Simulation summary

When Mn3Co2Si3 (manganese cobalt silicide) (P63/mcm) is calculated with DFT (r2SCAN), the conventional cell volume (16 atoms) is 190.1 Å³. We ran DFT (r2SCAN) on BaGa3SbO5 (P-1) and found that its conventional cell volume is 637.2 Å³ and its number of atoms in the cell is 40. We ran PET-MAD-S 1.6 (machine-learned potential) on intermetallic RhPdCuAl (F-43m) and found that its conventional cell volume (16 atoms) is 211.2 Å³ and its volume per atom is 13.20 Å³. We ran OFR2 on La2Sn2O5Se2 (I4/mmm) and found that its conventional cell volume is 401.8 Å³, its number of atoms in the cell is 22 and its volume per atom is 18.26 Å³.